DFT results

## TaScC in P3m1, (0001) face
r²SCAN+rVV10 results
surface formation energy: 1.89 J m-2

## Ta4Ru5Zn in P4/mmm, (110) surface, 8.9 Å film
HSE12 results
remark: doubtful: it includes the strain energy of another functional's geometry
surface formation energy: 2.32 J m-2

## pyrite-type ZnSe2 in Pa-3, (210) face
DFT-r2SCAN results
surface formation energy: 0.26 J m-2

## VAu3 in P4/nmm, (100) surface, 4.7 Å film
SevenNet-l3i5 (machine-learned potential) results
surface formation energy: 1.26 J m-2

## Sc6BiLa17O36 in P1, (-111) face
DFT-r2SCAN results
surface formation energy: 1.07 J m-2

## PdTiGe in P-62m, (11-21) face
DFT-r2SCAN results
surface formation energy: 1.58 J m-2

## WScBaNaO6 in F-43m, (210) face
DFT-r2SCAN results
surface formation energy: 1.23 J m-2

## Al4GaAs2Sb3 in I-4m2, (100) face, film 4.2 angstroms in thickness
HISS results
remark: doubtful: it includes the strain energy of another functional's geometry
surface formation energy: 0.58 J m-2

## SnSb2 in P-3m1, (10-10) face
r²SCAN+rVV10 results
surface formation energy: 0.56 J m-2

## TaTiO4 in P2/c, (010) face, film 5.6 angstroms in thickness
DFT-r2SCAN results
surface formation energy: 0.97 J m-2

## Ga2SiSe in I-42d, (211) face
DFT-r2SCAN results
surface formation energy: 0.76 J m-2

## pseudowollastonite-type BaGeO3 in C2/c, (110) surface
DFT-r2SCAN results
surface formation energy: 0.62 J m-2

## ordered Nb3Sn0.25Ge0.75 in Fm-3, (312) face
DFT-r2SCAN results
surface formation energy: 2.07 J m-2

## SnPtSr in P-62m, (10-10) face
DFT-PBEsol results
surface formation energy: 0.86 J m-2

## Ga2CuPtSr in P4/nmm, (103) face, outermost layer CuGa, subsurface Pt
DFT-r2SCAN results
surface formation energy: 0.96 J m-2

## Nb5Sb4 in I4/m, (110) face, outermost layer Sb, subsurface Nb
DFT-r2SCAN results
surface formation energy: 0.73 J m-2